Simulation summary

r2SCAN meta-GGA predicts that tetragonal BiGa4Au3Sr2 (space group P-4m2, tetragonal) has an electronic DOS at the Fermi energy of 0.32 per eV per atom.

r2SCAN meta-GGA predicts that orthorhombic In6Sr5Ba (space group Cmmm, orthorhombic) has an electronic DOS at the Fermi energy of 0.50 per eV per atom.

r2SCAN meta-GGA gives rhombohedral Cu2ScLa (space group R-3m, rhombohedral) an electronic DOS at the Fermi energy of 0.60 per eV per atom.

r2SCAN meta-GGA predicts that monoclinic ZnPd (space group C2/m, monoclinic) has an electronic DOS at the Fermi energy of 0.26 per eV per atom.